formula; space group; method; remark; result
Ca2GaPd2; No. 15; r2SCAN meta-GGA; -; unit cell volume (20 atoms) 426.6 Å³
Cu6InV; No. 123; r²SCAN+rVV10; not the ground state; "unit cell volume 103.7 Å³; number of formula units Z 1"
AlBi2Br5S2; No. 2; r²SCAN+D4; -; "conventional cell volume (20 atoms) 650.8 Å³; volume per atom 32.54 Å³"
Al3B2N5; No. 44; MS-B86bl; -; "unit-cell volume 172.7 Å³; number of formula units Z 2"
SiSb4; P21/m; r²SCAN+rVV10; -; unit cell volume (Z = 16) 2323 Å³
Cu3TeS3Cl; R3m; r²SCAN+rVV10; -; "cell volume (hexagonal axes) 471.6 Å³; number of atoms in the cell 24"
O8SiSn2Zn2; No. 12; MACE-MPA-0 (machine-learned potential); -; volume of the unit cell (Z = 2) 343.1 Å³
AgF8K2Sn; No. 2; r2SCAN meta-GGA; -; "cell volume V (12 atoms) 209.3 Å³; volume per atom 17.44 Å³"
MoSe3Te3Ti2; No. 156; r²SCAN+rVV10; -; "volume of the conventional unit cell 217.7 Å³; number of formula units Z 1"
In3As2Sb; I-4m2; DFT (PBEsol); -; "unit cell volume (12 atoms) 363.6 Å³; volume per atom 30.30 Å³"
Sr(OH)2·H2O; No. 8; r²SCAN+rVV10; -; unit cell volume (Z = 2) 157.4 Å³
GeMg2Pt2Si3Sr2; No. 5; OFR2; -; "volume of the unit cell 386.7 Å³; number of formula units Z 2; volume per atom 19.34 Å³"
C2NbTi; No. 166; PET-OMAD-S (machine-learned potential); -; "conventional cell volume (hexagonal axes, 12 atoms) 125.4 Å³; volume per atom 10.45 Å³"
PtS2Se2Sn; No. 8; HSE06+D3; -; cell volume (Z = 2) 273.8 Å³
LTB; No. 110; rev-vdW-DF2; -; "conventional cell volume 933.9 Å³; number of atoms in the cell 104; volume per atom 8.980 Å³"
Pd2GaTe; Pmc21; r2SCAN meta-GGA; -; "cell volume V 150.7 Å³; number of atoms in the cell 8"